Calculated properties

Task: estimate the HSE06+D3 result for C4Cl6 in C2/m (at 1.5 GPa).
Answer: longest Cl bond length in the first coordination shell 1.761 Å and volumetric change -22.13 %